Computed values

| Compound | Symmetry | System | Functional | Result |
|---|---|---|---|---|
| BaPdI4O12 | P1, triclinic | - | DFT-r2SCAN | frequency of the strongest IR mode 707 cm⁻¹; band strength A of the most intense IR absorption 1761 km/mol; summed IR intensity ΣI_IR 9655 km/mol; wavenumber of the highest-lying longitudinal polar phonon 816 cm⁻¹ |
| Hg1201 | P4/mmm, tetragonal | - | r2SCAN+U | energy above the convex hull 0.0 meV per atom; D_calc 6.85 g/cm³; formation energy with SOC -1.899 eV/atom |
| Ho5Ru19P12 | P-62m | - | DFT-r2SCAN | ⟨V_Bader⟩(Ho) 14.6 Å3; ⟨V_Bader⟩(Ru) 15.4 Å3; ⟨V_Bader⟩(P) 13.6 Å3 |
| Ti4CuAu3 intermetallic | Pmma, orthorhombic | (001) face | DFT-r2SCAN | E_vac − EF 4.56 eV |
| silver cadmium gallium selenide (AgCd2GaSe4) | I-42m, tetragonal | - | DFT-PBEsol | hole conductivity effective mass (directional harmonic mean) 0.121 m_e; Hill shear modulus 16.96 GPa; aggregate Young's modulus Y (VRH) 46.18 GPa; C11 70.40 GPa; C12 49.43 GPa; C13 48.82 GPa |
| half-Heusler NiYSb | - | - | HSE06, corrected for spin-orbit coupling | E_f -1.07 eV/atom |
| HfPd6Au5 intermetallic | Cmmm, orthorhombic | - | DFT-r2SCAN | density of states at the Fermi level 0.33 per eV per atom |
| cobalt monosulfide | P4/nmm, tetragonal | - | r2SCAN+rVV10 | imaginary part of the interband dielectric function at 3 eV 8.6; imaginary part of the interband dielectric function at 5 eV 2.2 |
| sodium ruthenium nitride (Na4RuN3) | Cc, monoclinic | - | r2SCAN shifted to the HSE06 gap | index of refraction for b-polarized light (589 nm) 1.86; n at 589 nm along the indicatrix axis 16° from the crystallographic c axis 2.03; n (λ = 589 nm, E at 41° to a) 2.36 |
| rubidium potassium thallium bromide (Rb2K3TlBr6) | C2/m, monoclinic | - | r2SCAN+rVV10 shifted to the HSE06 gap | long-wavelength refractive index 1.71; electronic part of the relative permittivity (εel) 2.91; RI at 589 nm 1.74; long-wavelength refractive-index anisotropy 0.006; double refraction for 589 nm light 0.007; Abbe value 28 |
| barium copper phosphide (Ba3Cu4P4) | P-3m1, trigonal | - | AM05 | DOS within ~0.4 eV of EF 0.435 states/eV per atom |
| Pt2Se3Te | P3m1, trigonal | pressure: 1 GPa | rVV10 | DOS within ~0.2 eV of EF 0.324 states/eV per atom |